rVV10 predicts that Sc2SeO5 (Aem2, #39) has a cell volume (Z = 8) of 814.7 Å³.
PBEsol gives Zr6AlO (R-3, #148) a volume of the unit cell (hexagonal axes, Z = 3) of 459.9 Å³ and a volume per atom of 19.16 Å³.
HSE06 predicts that NaLiP2O6 (P1, #1) has a unit cell volume of 144.0 Å³ and a number of formula units Z of 1.
PBEsol predicts that NaBiZr2O6 (Imm2, #44) has a cell volume V (Z = 2) of 265.9 Å³.